## La₂MgNi₂ intermetallic (P4/mbm)
r2SCAN results
vib. entropy (50 K): 39.0 J/(mol K)
vib. entropy (100 K): 98.0 J/(mol K)
vib. entropy (200 K): 175.0 J/(mol K)
vib. entropy (298 K): 223.0 J/(mol K)
vib. entropy (600 K): 309.0 J/(mol K)
vib. entropy (1000 K): 372.5 J/(mol K)